crystal; space group; method; remark; result
La13Gd3O24; P1; DFT-r2SCAN; -; "C11 189 GPa; C12 88.7 GPa; C13 88.5 GPa; C22 184 GPa; C23 94.5 GPa; C33 187 GPa"
tetragonal Cu3SiS4; I-42m; DFT-r2SCAN; -; "C11 115 GPa; C12 77.3 GPa; C13 76.4 GPa; C33 123 GPa; C44 48.0 GPa; C66 48.8 GPa"
tetragonal Sr8Bi5Se; I-4; r²SCAN+rVV10; -; C16 -3.8 GPa
C12H18Dy2N2NiO20; P-1; r²SCAN+U+rVV10; -; "C24 -1.2 GPa; C25 -1.7 GPa; C26 -1.2 GPa; C34 1.3 GPa; C35 -17.4 GPa; C36 -4.8 GPa"
CoSc6Br10; P-1; r²SCAN+rVV10; -; "C24 -2.6 GPa; C25 -1.4 GPa; C26 -4.7 GPa; C34 -6.9 GPa; C35 -4.8 GPa; C36 -0.8 GPa"
tetragonal NaInTe2; I4/mcm; r²SCAN+rVV10; elastically unstable; "C11 26.8 GPa; C12 30.0 GPa; C13 10.2 GPa; C33 73.1 GPa; C44 10.2 GPa; C66 13.5 GPa"
triclinic C7H9ClN4O2; P-1; r²SCAN+rVV10; -; "C11 23.3 GPa; C12 11.2 GPa; C13 9.0 GPa; C22 19.0 GPa; C23 7.2 GPa; C33 34.9 GPa"
monoclinic Ti7Ga3; C2/m; DFT-r2SCAN; -; C46 2.8 GPa
Ca2LaCu4Ga2; C2/m; DFT-r2SCAN; -; "C44 42.8 GPa; C55 25.5 GPa; C66 24.8 GPa; C15 -3.5 GPa; C25 2.6 GPa; C35 7.5 GPa"
monoclinic TlAlS2; C2/c; r²SCAN+rVV10; -; "C44 5.6 GPa; C55 5.6 GPa; C66 34.8 GPa; C15 -0.1 GPa; C25 -0.1 GPa; C35 -0.6 GPa"
monoclinic C8H4Br2O2; C2/c; r²SCAN+rVV10; -; "C44 2.6 GPa; C55 11.4 GPa; C66 5.6 GPa; C15 -2.7 GPa; C25 -1.5 GPa; C35 1.3 GPa"
Bi2Te3; R-3c; r²SCAN+rVV10; -; "C11 52.7 GPa; C12 34.8 GPa; C13 37.2 GPa; C33 53.0 GPa; C44 13.2 GPa; C14 -2.9 GPa"